{"formula": "SrFe2TeO6", "sg": "Cmc21, orthorhombic", "xc": "DFT (r2SCAN)", "cell volume (Z = 4) [Å³]": 526.0}